First-principles data

| Compound | Symmetry | Method | Remark | Total spin moment [μB per formula unit] |
|---|---|---|---|---|
| Li₂ScMnSe₄ | P2/m, monoclinic | r²SCAN | - | 4.0 |
| MnScF₆ | C2/c, monoclinic | r2SCAN+U | the magnetic order is undecided | 4.0 |
| V₁₂PtSn₃ | Pmmm, orthorhombic | r²SCAN | - | 0.00 |
| W₄B₃ | C2/m, monoclinic | r²SCAN | - | 0.00 |
| Zr4Co2In4Ga | P2/m | r²SCAN | - | 0.00 |
| BiScO3 | C2/c | r2SCAN+rVV10 | - | 0.00 |
| TiFe5 | Cmmm | AM05 | doubtful | 9.72 |
| RhCo | P6̄m2, hexagonal | PW91 | - | 1.86 |
| LaPdGe₂ | Cmcm, orthorhombic | r²SCAN | - | 0.00 |
| PbFe₂S₄ | I4/m, tetragonal | HSE03 | - | 0.00 |
| MnCrO₃(OH) | Pc, monoclinic | r2SCAN+U | - | 0.00 |
| Ba2CoWO6 | Fm-3m | HSE | other calculations of this phase find no net moment | 3.0 |
| YUO₄ | R3̄m, rhombohedral | r2SCAN+U | - | 0.00 |
| beta-MgPd₃ | Pm3̄m, cubic | r²SCAN | - | 0.00 |
| Sr2NiMoO6 | Fm-3m | DFT-LDA | other calculations of this phase find no net moment | 2.00 |
| Ni₂CoSn | Fm3̄m, cubic | GGA-PBEsol | another spin order may be lower | 1.52 |
| Fe₂Au₄Pd₃ | C2/m, monoclinic | r²SCAN | another spin order may be lower | 7.35 |
| CrMnNi6 | P4/mmm | GAM | - | 7.10 |
| LiBiWO₆ | P312, trigonal | r2SCAN+rVV10 | - | 0.00 |
| Cs₂AuInBr₆ | Fm3̄m, cubic | r²SCAN | - | 0.00 |
| Mg₃₀CdZnO₃₂ | P4/mmm, tetragonal | r²SCAN | - | 0.00 |
| Fe₇Ni | Pmmm, orthorhombic | optPBE-vdW | another spin order may be lower | 17.97 |
| HfCoPt2 | P4/mmm | r²SCAN | - | 0.00 |
| CsLaHfO4 | P4/nmm | r²SCAN | - | 0.00 |
| Co₃Cu | C2/m, monoclinic | GGA-PBE | another spin order may be lower | 4.70 |
| Ra₃BiO₃Br₃ | Pnma, orthorhombic | r2SCAN+rVV10 | - | 0.00 |
| La₈Cu₇O₁₉ | C2/c, monoclinic | r2SCAN+U | - | 0.00 |
| CoFe₂Si | Fm3̄m, cubic | PBEsol+SOC | - | 4.25 |
| BaAuHSe | R3m, rhombohedral | HSE | - | 0.00 |
| NiIr | I4₁/amd, tetragonal | r²SCAN | the magnetic order is undecided | 0.00 |
| CsCl-type FeAl | - | r²SCAN | other calculations of this phase find no net moment | 0.80 |
| Nd₁₄Bi₆O₁₅ | Amm2, orthorhombic | r2SCAN+rVV10 | 4f moments left out | 0.00 |